Computed values

Sr2SiGeO6 (P21) by PBEsol => volume of the conventional unit cell 288.6 Å³, number of formula units Z 2
CsRbGa2O4 (Pbca) by r2SCAN+rVV10 => volume of the conventional unit cell (64 atoms) 1075 Å³
LiAl(PO4)F (P-1) by r2SCAN => volume of the conventional unit cell (Z = 2) 158.1 Å³
Tl2CeP2S7 (P21/c) by vdW-DF-cx => volume of the conventional unit cell 1176 Å³, number of atoms in the cell 48
Cu2ZnGeS2Te2 (C2) by HSE06 => volume of the conventional unit cell (16 atoms) 365.5 Å³, volume per atom 22.84 Å³
ZrNiGe2 (Pmn21) by LDA => volume of the conventional unit cell 124.9 Å³, number of atoms in the cell 8, volume per atom 15.61 Å³
VNb2 (I4/mmm) by BEEF-vdW => volume of the conventional unit cell (6 atoms) 100.0 Å³
HfScIr2 (Fm-3m) by MACE-MPA-0 (machine-learned potential) => volume of the conventional unit cell (16 atoms) 276.6 Å³
Cd2HfZrO6 (R3) by MACE-MPA-0 (machine-learned potential) => volume of the conventional unit cell (hexagonal axes) 411.9 Å³, number of formula units Z 3
SrO2 (Cmcm) by PBE0-1/3 => volume of the conventional unit cell (Z = 4) 206.6 Å³
LuInSn (Imma) by revPBE => volume of the conventional unit cell (12 atoms) 325.1 Å³
PbGeMoO6 (P312) by PBE => volume of the conventional unit cell (9 atoms) 124.7 Å³, volume per atom 13.86 Å³